Calculated properties

1. BaGaF5 (P212121), F vacancy, site 4a at 0.12 0.65 0.17: r2SCAN with HSE06 band edges (remark: further charges may be stable) ε(1+/1−) − Ev 6.52 eV, Ec − ε(1+/1−) 2.02 eV
2. triclinic PtSn3Sr3 (#2), aluminum atom occupying a tin lattice site (next to 1 Pt and 1 Sn), 1 in 12: r2SCAN+D3(BJ)-ATM DOS within ~0.4 eV of EF 0.429 states/eV per atom
3. cubic CuPdZnZr (#216): r²SCAN K0 144 GPa
4. LaRu4P3 (P4/mmm): r²SCAN unscreened plasma energy of the conduction electrons 4.29 eV, unscreened plasma energy (minimum over polarisation directions) 3.78 eV, lowest bulk plasmon energy 20.37 eV, solar absorptance αs (opaque) 44 %, T_lum (film thickness 10 nm) 29 %, width of the hyperbolic region 0.00 eV
5. Li2MnSiS4 (I-4): r²SCAN EFG tensor eigenvalue Vzz for S 11.3 ×10²¹ V/m², S quadrupolar asymmetry parameter ηQ 0.32, magnitude of CQ(S) 18.9 MHz, maximum sulfur nuclear quadrupole resonance (NQR) frequency 9.60 MHz
6. monoclinic Ag2AuSr2 (#12): r²SCAN reflectance dip wavelength 610 nm, reflectance R(λ_dip) 54 %
7. monoclinic Br4F2Rb2Ta (#12): r2SCAN+rVV10 AFM ordering temperature (TN) 14 K, mean-field critical temperature 25 K, Curie–Weiss temperature -25 K, spin wave (SW) bandwidth WSW 13 meV, maximum magnon velocity v_max 11 km s⁻¹, velocity of the slowest spin waves 0.96 km s⁻¹
8. hexagonal Ag3Ni2Ti3 (#189): LDA theoretical band gap Eg 0.00 eV